Computed values

| compound | symmetry | case | theory | result | experiment |
|---|---|---|---|---|---|
| Cu2CrSnS4 | I-42m, No. 121 | - | DFT (r2SCAN) | density 4.39 g/cm³; energy above competing phases 149 meV/atom; cohesive energy 3.78 eV/atom | - |
| KIOF4 | P4/n | - | DFT (r2SCAN) | density 3.69 g/cm³; energy above competing phases -36 meV/atom; cohesive energy 3.08 eV/atom | - |
| LaOsPH | P4/nmm, No. 129 | - | DFT (r2SCAN) | density 9.04 g/cm³; cohesive energy 5.37 eV/atom; states at Fermi level 0.43 per eV per atom | - |
| KCaO3(O2)2 | C2, No. 5 | - | DFT (r2SCAN) | density 2.33 g/cm³; energy above competing phases 73 meV/atom; cohesive energy 3.51 eV/atom | - |
| Ca3Fe(SO4)4 | Pmm2, No. 25 | - | DFT (r2SCAN) | density 3.17 g/cm³; energy above competing phases 37 meV/atom; cohesive energy 4.97 eV/atom | - |
| K2PtH4 | I4/mmm, No. 139 | - | DFT (r2SCAN) | density 3.62 g/cm³; energy above competing phases -37 meV/atom; cohesive energy 2.88 eV/atom | - |
| CeNiAl | P-62m, No. 189 | - | DFT (r2SCAN) | density 6.84 g/cm³; energy above competing phases -33 meV/atom; cohesive energy 4.62 eV/atom; states at Fermi level 0.64 per eV per atom | - |
| potassium tetrabromoplatinate(II) (K2PtBr4) | P4/mmm, No. 123 | - | DFT (r2SCAN) | density 4.13 g/cm³; energy above competing phases 12 meV/atom; cohesive energy 3.12 eV/atom | - |
| MoMn2B4 | Immm, No. 71 | - | DFT (r2SCAN) | density 6.92 g/cm³; energy above competing phases 12 meV/atom; cohesive energy 5.71 eV/atom; states at Fermi level 0.32 per eV per atom | - |
| thallium hexafluorogermanate (Tl2GeF6) | Fm-3m, No. 225 | - | r2SCAN+rVV10 | density 6.66 g/cm³; energy above competing phases 14 meV/atom; cohesive energy 4.04 eV/atom | - |
| 2H-molybdenum ditelluride | P63/mmc, No. 194 | - | rev-vdW-DF2 | density 7.66 g/cm³; energy above competing phases -77 meV/atom | density 7.7 g/cm³ |
| ordered Mg0.5Cd0.5S | Pna21, No. 33 | - | r2SCAN+rVV10 | density 3.52 g/cm³; energy above competing phases 25 meV/atom; cohesive energy 3.54 eV/atom | - |
| Ba2CaMgSn2 | P-4m2, No. 115 | - | DFT (r2SCAN) | density 4.43 g/cm³; energy above competing phases 6 meV/atom; cohesive energy 3.15 eV/atom | - |
| RhSeCl | P63mc, No. 186 | - | r2SCAN+rVV10 | density 5.85 g/cm³; energy above competing phases -56 meV/atom; cohesive energy 4.04 eV/atom | - |
| LiAg7 | Fm-3m, No. 225 | - | DFT (r2SCAN) | density 9.28 g/cm³; energy above competing phases 8 meV/atom; cohesive energy 2.76 eV/atom; states at Fermi level 0.24 per eV per atom | - |
| Sr4Fe4O11 | I4/mmm | - | r2SCAN+U | density 5.36 g/cm³; energy above competing phases 8 meV/atom | - |
| TlSbSe2 | P21/m, No. 11 | - | r2SCAN+rVV10 | density 7.18 g/cm³; energy above competing phases -24 meV/atom; cohesive energy 3.03 eV/atom | - |
| Ba2PtCl2 | P-3m1, No. 164 | - | r2SCAN+D3 | density 5.54 g/cm³; energy above competing phases 145 meV/atom | - |
| Zr2NbIn | P4/mmm, No. 123 | - | r2SCAN+rVV10 | density 7.68 g/cm³; energy above competing phases 44 meV/atom; cohesive energy 5.57 eV/atom; states at Fermi level 0.88 per eV per atom | - |
| CrCoPt2 | P4/mmm, No. 123 | - | DFT (r2SCAN) | density 14.92 g/cm³; cohesive energy 5.17 eV/atom; states at Fermi level 0.59 per eV per atom | - |
| VWCP | R3m, No. 160 | - | DFT (r2SCAN) | density 9.545 g/cm³; mean distance to the nearest neighbour 2.181 Å; lattice constant a 3.102 Å; lattice constant c 17.40 Å; mean distance from the P site to its 6 nearest neighbours 2.565 Å | - |
| CaSeBr | P21/c, No. 14 | - | vdW-DF-cx | density 4.40 g/cm³; energy above competing phases 41 meV/atom | - |
| La2InGa2 | Immm, No. 71 | - | DFT (r2SCAN) | density 6.72 g/cm³; energy above competing phases 92 meV/atom; cohesive energy 3.84 eV/atom; states at Fermi level 0.84 per eV per atom | - |
| Ba3AsN | P63/mmc | - | r2SCAN+rVV10 | density 5.58 g/cm³; energy above competing phases -62 meV/atom; cohesive energy 3.98 eV/atom | - |
| Na5Ir2(HF2)F10 | C2, No. 5 | - | DFT (r2SCAN) | density 4.64 g/cm³; energy above competing phases 87 meV/atom; cohesive energy 3.90 eV/atom | - |
| TlPd3O4 | Fm-3m | - | r2SCAN+rVV10 | density 8.86 g/cm³; energy above competing phases -98 meV/atom; cohesive energy 4.14 eV/atom | density 8.74 g/cm³ (cubic) |
| VOsSi | Pnma | no spin | DFT (r2SCAN) | density 10.90 g/cm³; cohesive energy 6.23 eV/atom; states at Fermi level 0.938 per eV per atom | - |
| ordered W0.5Mo0.5Ge0.5Si0.5 | Pmm2, No. 25 | - | DFT (r2SCAN) | density 10.30 g/cm³; mean distance to the nearest neighbour 2.528 Å; lattice constant a 3.171 Å; lattice constant b 3.514 Å; lattice constant c 5.505 Å; mean distance from the Ge site to its 6 nearest neighbours 2.560 Å | - |
| K6OSeI2 | Fm-3m, No. 225 | - | DFT (r2SCAN) | density 2.61 g/cm³; energy above competing phases 65 meV/atom; cohesive energy 2.68 eV/atom | - |
| antimony arsenide (SbAs) | Fm-3m, No. 225 | - | r2SCAN+rVV10 | density 6.77 g/cm³; energy above competing phases 68 meV/atom; cohesive energy 2.87 eV/atom; states at Fermi level 0.31 per eV per atom | SbAs (hexagonal, R-3m): density 6 g/cm³ (298 K) |
| VBeGe | P63/mmc | - | DFT (r2SCAN) | density 5.95 g/cm³; energy above competing phases 118 meV/atom; cohesive energy 4.30 eV/atom; states at Fermi level 0.16 per eV per atom | - |
| 1T-platinum disulfide | - | - | r2SCAN+rVV10 | density 7.68 g/cm³; energy above competing phases -99 meV/atom; cohesive energy 4.54 eV/atom | density 7.85 g/cm³ (hexagonal, 298 K), cohesive energy 4.25 eV per atom (heats of formation) |